K3Sb (0001) [P63/mmc] grown on Hf2N2S (0001) [P-3m1] / r2SCAN+rVV10 with HSE06 band edges / E_v(K3Sb) - E_v(Hf2N2S): 1.39 eV / E_c(K3Sb) - E_c(Hf2N2S): 0.51 eV
R-3m CsICl2(11-20) on Cmce P(010) / r2SCAN+rVV10 with HSE06 band edges / E_v(CsICl2) - E_v(P): -1.87 eV / E_c(CsICl2) - E_c(P): 0.948 eV
BN (110) [F-43m] grown on Rh2O3 (001) [Pbcn] / r2SCAN+rVV10 with HSE06 band edges / E_v(BN) - E_v(Rh2O3): -0.569 eV / E_c(BN) - E_c(Rh2O3): 2.66 eV
Fm-3m NaBr(100) on P63/mmc BaAgSb(10-10) / r2SCAN+rVV10 with HSE06 band edges / E_v(NaBr) - E_v(BaAgSb): -3.91 eV / E_c(NaBr) - E_c(BaAgSb): 1.07 eV